- Ba6BiSe2I3 (C2/m): r²SCAN+rVV10 electronic density of states at the Fermi level N(EF) 0.37 per eV per atom
- Ga1 Mn2 Pt3 (C2/m, #12): r2SCAN formation energy -0.7 eV atom⁻¹